Computed values

scheelite-type YAsO4 (space group I41/a)
functional: r2SCAN+rVV10
magnetic moment: 0.00 μB/formula unit

NaBiO2 (space group R-3m)
functional: r²SCAN
net moment: 0.00 μB/formula unit

BaAs2 (space group C2/c)
functional: r2SCAN+rVV10
total magnetic moment: 0.00 μB/formula unit

monoclinic K3Sr(PO4)2 (space group C2/m)
functional: r²SCAN
net magnetic moment: 0.00 μB/formula unit

rhombohedral Sr4SnTe4Se (space group R3m)
functional: HSE06+D3
magnetic moment: 0.00 μB/formula unit

triclinic Cs3NiSiO5 (space group P1)
functional: r2SCAN+U
total spin moment per formula unit: 0.00 μB

Sc4MgPt5 (space group P4/mmm)
functional: r²SCAN
total spin moment: 0.00 μB/formula unit

orthorhombic RuRhNiCo (space group Cmm2)
functional: r2SCAN-L
remark: another spin order may be lower
net magnetic moment: 3.44 μB per formula unit

tetragonal LaCoPO (lanthanum cobalt oxyphosphide) (space group P4/nmm)
functional: r²SCAN
remark: the magnetic order is undecided
magnetic moment: 0.58 μB per formula unit

triclinic Li14Fe2O9 (space group P1)
functional: PBE+U
remark: another spin order may be lower
magnetic moment: 8.0 μB/formula unit

rhombohedral K2Pd3Sb (space group R-3m)
functional: r²SCAN
total spin moment per formula unit: 0.00 μB

tetragonal CaCo2Si5 (space group P4mm)
functional: r²SCAN
net magnetic moment: 0.00 μB per formula unit

orthorhombic AcRu2Ge2 (space group Fddd)
functional: r²SCAN
total spin moment: 0.00 μB per formula unit

cubic Ca3In (space group Fm-3m)
functional: r²SCAN
M_tot per f.u.: 0.00 Bohr magnetons

hexagonal LiSrCl3 (space group P6_3/m)
functional: r2SCAN+rVV10
magnetic moment: 0.00 μB/formula unit

tetragonal Sc9Sb5O5 (space group P4/n)
functional: r2SCAN+rVV10
total magnetic moment: 0.00 μB per formula unit

monoclinic LiSr15(O2)16 (space group Cm)
functional: r2SCAN0
remark: the magnetic order is undecided
total spin moment per formula unit: 1.00 μB

cubic TiCrRh2 (space group Fm-3m)
functional: GGA-PBE
total magnetic moment: 3.98 μB per formula unit

trigonal K3Na(BO3)2 (space group P-3m1)
functional: r²SCAN
total magnetic moment: 0.00 μB/formula unit

trigonal Mn2Cd4Sb2Te3 (space group P3m1)
functional: r2SCAN+rVV10
net magnetic moment: 0.01 μB/formula unit

Ba2Cd(CN)6 (space group P-3m1)
functional: r²SCAN
M_tot per f.u.: 0.00 Bohr magnetons

monoclinic AgZnInTe3 (space group Cm)
functional: r²SCAN
magnetic moment: 0.00 μB per formula unit

Cd4SeS3 (space group Pmn21)
functional: r2SCAN+rVV10
total magnetic moment: 0.00 μB per formula unit

orthorhombic ZrSnSe3 (space group Pnma)
functional: r2SCAN+rVV10
magnetic moment: 0.00 μB per formula unit

Fe5Ni4 (space group I4/mmm)
functional: r²SCAN
magnetic moment per formula unit: 17.02 μB

orthorhombic MnRe3Au4Ga8 (space group Fmm2)
functional: r²SCAN
remark: another spin order may be lower
total magnetic moment per formula unit: 4.23 μB

tetragonal MnNi2Si (space group P4/mmm)
functional: DFT-LDA
remark: other calculations of this phase find no net moment
magnetic moment: 3.64 μB/formula unit

rhombohedral CaZnOSe (space group R3m)
functional: rev-vdW-DF2
net magnetic moment: 0.00 μB per formula unit

orthorhombic LiSc2GeSi (space group Cmmm)
functional: GGA-PBE
net moment per formula unit: 0.00 μB

orthorhombic Li2CdGeSe4 (space group Pmn2_1)
functional: r²SCAN
net magnetic moment: 0.00 μB per formula unit

tetragonal Cs2CoPdF6 (space group I4/mmm)
functional: r2SCAN+rVV10
net magnetic moment: 1.0 μB/formula unit

hexagonal GdO(OH) (gadolinium oxyhydroxide) (space group P6_3mc)
functional: r2SCAN+rVV10
total magnetic moment: 0.00 μB per formula unit